First-principles data

formula	symmetry	functional	isochoric heat capacity (50 K) [J/(mol K)]	isochoric heat capacity (100 K) [J/(mol K)]	isochoric heat capacity (200 K) [J/(mol K)]	isochoric heat capacity (298 K) [J/(mol K)]	isochoric heat capacity (600 K) [J/(mol K)]	isochoric heat capacity (1000 K) [J/(mol K)]
rhombohedral lutetium niobium chloride (LuNb6Cl18)	R-3	r2SCAN+rVV10	140	338	515	570	610	618
orthorhombic SnPd	-	r2SCAN	21.0	38.2	46.4	48.2	49.4	49.8
hexagonal potassium plumbate (K2PbO3)	P6_3/mcm	r2SCAN	29.4	69.0	113.4	130.8	144.6	147.6
trigonal magnesium beryllium arsenide (MgBe2As2)	P-3m1	r2SCAN	20.0	52.5	90.5	106.0	119.5	123.0
orthorhombic tungsten manganese boride (WMn2B4)	Immm	r2SCAN	9.8	39.2	87.5	119.0	156.1	167.3
Ag2MnSnS4	Pmn21	r2SCAN	72.0	121.6	169.6	184.8	195.2	198.4
Mg2RuH4	Cmcm	r2SCAN	11.2	38.5	74.2	97.3	133.7	154.7
Sr2LaBiO6	P21/c	r2SCAN	51	113	182	212	239	245
rhombohedral LaCaPS	R3m	r2SCAN+rVV10	22.8	58.8	85.6	93.2	98.0	99.2
monoclinic Fe2O5P	C2/c	r2SCAN+U	18.4	57.6	110.4	140.0	176.8	190.4
rhombohedral Y3O3S	R-3	r2SCAN	20.3	65.1	121.8	146.3	166.6	171.5
orthorhombic cesium thulium zinc telluride (CsTmZnTe3)	Cmcm	r2SCAN+rVV10	84.6	125.4	142.8	146.4	148.8	149.4
monoclinic chromium(III) sulfide (Cr2S3)	P2_1/m	r2SCAN	14.0	50.0	94.0	109.0	120.5	123.0
triclinic KMnSe2O8	P-1	r2SCAN	52	109	181	221	271	288
triclinic SrMgCoP2O8	P-1	r2SCAN+U	34	92	173	220	285	308
orthorhombic silver palladium oxide (Ag2PdO2)	Immm	r2SCAN	40.5	67.0	96.0	109.0	120.5	123.0